Simulation summary

ThRhSi₃ (space group I4mm, tetragonal)
functional: r2SCAN
a-axis resistivity at 300 K: 26 micro-ohm cm
resistivity parallel to c at 300 K: 56 micro-ohm cm

Sc₂Ga₂Te (space group R-3m, rhombohedral)
functional: PBEsol + spin-orbit coupling
a-axis resistivity at 300 K: 24 micro-ohm cm
resistivity parallel to c at 300 K: 25 micro-ohm cm

Ca₂Pt₂Cd (space group Immm, orthorhombic)
functional: PBEsol + spin-orbit coupling
a-axis resistivity at 300 K: 9.5 micro-ohm cm
300 K resistivity in the b direction: 14 micro-ohm cm
resistivity parallel to c at 300 K: 15 micro-ohm cm

HfZr₅ (space group P6/mmm, hexagonal)
functional: PBEsol + spin-orbit coupling
a-axis resistivity at 300 K: 38 micro-ohm cm
resistivity parallel to c at 300 K: 36 micro-ohm cm

YCu4Al8 (space group I4/mmm)
functional: r2SCAN
a-axis resistivity at 300 K: 14 micro-ohm cm
resistivity parallel to c at 300 K: 13 micro-ohm cm